First-principles data

Task: estimate the r²SCAN result for a (100) slab of intermetallic Y4Co4Ga in C2/m (Y-terminated, with Y and Co beneath).
Answer: shift of the outer Y atoms toward the vacuum, relative to the slab midplane -0.18 angstrom

Task: estimate the r²SCAN+rVV10 result for a (010) slab of C6H12Ga4O18P6 in P-1 (Ga-terminated, with O beneath).
Answer: shift of the outer Ga atoms toward the vacuum, relative to the slab midplane -0.85 angstrom

Task: estimate the r²SCAN+rVV10 result for the (111) surface of rock-salt PbTe in Fm-3m (ending in half a plane of Te over Pb).
Answer: shift of the outer Te atoms toward the vacuum, relative to the slab midplane 0.03 angstrom

Task: estimate the r²SCAN result for a (001) slab of intermetallic PuPd in Pnma (PuPd-terminated, with PuPd beneath).
Answer: shift of the outer Pd atoms toward the vacuum, relative to the slab midplane -0.26 angstrom and shift of the outer Pu atoms toward the vacuum, relative to the slab midplane -0.06 angstrom